When MnP-type RhAs is calculated with DFT (r2SCAN), the imaginary part of the interband dielectric function at 3 eV is 15 and the imaginary part of the interband dielectric function at 5 eV is 15. We ran DFT (r2SCAN) on La3PtAl3Ge2 [No. 189] and found that its imaginary part of the interband dielectric function at 0.5 eV is 18, its imaginary part of the interband dielectric function at 0.75 eV is 8.1, its imaginary part of the interband dielectric function at 1 eV is 18, its imaginary part of the interband dielectric function at 1.25 eV is 30, its imaginary part of the interband dielectric function at 1.5 eV is 22 and its imaginary part of the interband dielectric function at 2 eV is 24.